Calculated properties

Formula, Space group, Method, Remark, Result
SnNi10P3, P-3m1, r²SCAN, "metallic, and in good metals electrons carry most of the heat", bulk over shear modulus 3.47; longitudinal sound speed 5.85 km/s; transverse sound speed 2.67 km/s; mean sound speed 3.01 km/s; Debye temperature 398 K; minimum lattice thermal conductivity 1.2 W/(m K)
NiRb2O2, I4/mmm, r2SCAN+U, -, quadrupole coupling size (Ni) 2.39 MHz; highest NQR line (Ni) 1.20 MHz; field gradient Vzz (O) -0.33 ×10²¹ V/m²; field gradient's asymmetry (O) 0.00; quadrupole coupling size (O) 0.202 MHz; highest NQR line (O) 0.061 MHz